tetragonal Ba4ZnO5 in I4 | MACE-MPA-0 (machine-learned potential) (remark: without LO-TO splitting) | top zone-centre optical mode: 436 1/cm
triclinic CuScW2O8 in P-1, (1-11) surface, outermost layer O, subsurface O and O, from the bulk band edges | r²SCAN | CBM depth below vacuum: 4.76 eV